First-principles data

crystal	symmetry	system	theory	remark	result
VW3C4 (vanadium tungsten carbide)	No. 194	-	r2SCAN	-	first-step mass gain due to Ni uptake 108.3 %
Si2BAs	I-42d	at 300 K	r2SCAN	-	κ_L ∥ a (within one 100 nm grain) 23 W m-1 K-1; phonon thermal conductivity in the b direction inside one 100 nm grain 23 W m-1 K-1; phonon thermal conductivity in the c direction inside one 100 nm grain 19 W m-1 K-1
Li5Hf2F13 (lithium hafnium fluoride)	No. 12	-	r2SCAN	-	energy above the convex hull 69 meV per atom; E_coh 5.19 eV/atom; mass density 4.69 g/cm³; formation energy E_f calculated with spin–orbit coupling (SOC) -3.589 eV/atom
CuNO3	No. 167	-	r2SCAN	-	modulus of rigidity 21.2 GPa; elastic modulus (E) 58.3 GPa; Poisson's ratio (μ) 0.38; mass density 4.20 g/cm³; bulk modulus (K) 75.6 GPa; universal anisotropy index A^U 0.57
Sc3MgAg intermetallic	No. 63	-	r2SCAN	-	stiffness coefficient c44 57.3 GPa; stiffness coefficient c55 26.6 GPa; stiffness coefficient c66 54.7 GPa
44.6SiO2·41.1HfO2·14.3Al2O3 glass	-	-	r²SCAN+rVV10	a learned potential made the glass	electronic dielectric constant 3.02; static dielectric constant ε_0 8.53
Hg3ZrSe2Br6	P-3m1	-	r²SCAN+rVV10	-	principal EFG component V_zz at the Br site 15.1 ×10²¹ V/m²; quadrupole asymmetry parameter for bromine 0.38; magnitude of e²qQ/h at the Br site 112 MHz; Br NQR frequency ν_NQR (highest line) 57.6 MHz
TmRh3B2 (thulium rhodium boride)	No. 191	-	r2SCAN	-	CIE L* 79; CIELAB a* 0.00; b* (CIELAB color) 7; chroma (C*_ab) 7
LuRh2(110)/Ca2Nb2O7(110) stack	-	-	r²SCAN+rVV10 with HSE06 band edges	this method failed a lab check: a barrier's change between two metals on one substrate	barrier height Φ_Bn 0.200 eV; barrier height Φ_Bp 2.73 eV
SrScMg2In4 intermetallic	No. 166	-	r2SCAN	-	C_abs/V of a small sphere in water (400–700 nm) 14 μm²/μm³; C_abs/V of a small sphere in water (700–1350 nm) 4.4 μm²/μm³
C10H16Cl2N4O8	No. 2	-	r²SCAN+rVV10	-	stiffness coefficient c11 20.4 GPa; stiffness coefficient c12 17.2 GPa; stiffness coefficient c13 17.0 GPa; stiffness coefficient c22 29.1 GPa; stiffness coefficient c23 10.8 GPa; stiffness coefficient c33 41.7 GPa
MnGeSe4	No. 10	calculated at 300 K	r²SCAN+rVV10	metallic, and in good metals electrons carry most of the heat; the lattice part leaves out scattering by electrons, so may be too high	κ_lat 9.4 W m-1 K-1; k_L (no isotope scattering) 9.7 W m-1 K-1; κ_lat (grain size 100 nm) 6.1 W m-1 K-1; thermal diffusivity of the lattice 5.3 mm²/s; volumetric specific heat at constant volume 1.77 MJ/(m³ K); anharmonic linewidth/frequency (heat-capacity-weighted, %) 1.1
NbTaAs2P2	No. 6	-	PBEsol	-	E_f -0.66 eV/atom
Ag3Ge2Si3P6	No. 217	-	r2SCAN	-	bulk modulus B_0 80 GPa
Ga3Cd3As3SeS2	No. 8	-	r2SCAN	-	mean distance between the arsenic site and the 4 closest atoms 2.505 Å
TaW7	Im-3m	-	r2SCAN	-	interband contribution to ε_2 at 3 eV 20; interband contribution to ε_2 at 5 eV 20
CuZn7Ge7TaO24	No. 1	-	r²SCANh	-	calculated band gap with SOC 1.27 eV; mass density 7.06 g/cm³; ΔE vs. competing phases 124 meV per atom
Rb2LiAlCl6 (rubidium lithium aluminum chloride)	No. 225	-	r²SCAN+rVV10	-	principal EFG component V_zz at the Rb site 0.00 ×10²¹ V/m²; principal EFG component V_zz at the Li site 0.00 ×10²¹ V/m²; principal EFG component V_zz at the Al site 0.00 ×10²¹ V/m²; principal EFG component V_zz at the Cl site 11.7 ×10²¹ V/m²; quadrupole asymmetry parameter for chlorine 0.00; magnitude of e²qQ/h at the Cl site 23.1 MHz
ZnRh2Se4 (zinc rhodium selenide)	No. 227	calculated at 300 K	r2SCAN	-	frequency at which the normalised accumulated lattice thermal conductivity for 100 nm crystallites reaches 50% 63 1/cm; frequency at which the normalised accumulated lattice thermal conductivity for 100 nm crystallites reaches 90% 154 1/cm
CuScSSe	No. 156	-	PBEsol	-	E_f -1.21 eV/atom
PaPt2Al	P63/mmc	-	r2SCAN	-	interband contribution to ε_2 at 3 eV 11; interband contribution to ε_2 at 5 eV 10
Cu2In2SiS6	Cc	-	r2SCAN	-	Fröhlich coupling constant α for electrons 0.622; binding energy of the electron polaron 15 meV; polaron-renormalized electron effective mass 0.24 m_e; valence-band Fröhlich constant 1.62; E_b (hole polaron) 40 meV; polaron effective mass m_p* (holes) 1.8 m_e
ZrTi2Pd3 intermetallic	No. 123	-	r²SCAN with spin–orbit coupling	-	m_orb(Ti) for M ∥ c -0.005 μB; orbital moment μ_L of Ti for spins parallel to the a axis -0.001 μB
HfNb3Sn2C2 (hafnium niobium tin carbide)	No. 156	-	r2SCAN	-	Hf 5d orbital occupancy per atom 3.0; hafnium 5d band centre (filled states only, Fermi level at zero) -3.42 eV; Nb 4d orbital occupancy per atom 4.2; niobium 4d band centre (filled states only, Fermi level at zero) -3.21 eV; Sn 5s orbital occupancy per atom 1.4; tin 5s band centre (filled states only, Fermi level at zero) -8.00 eV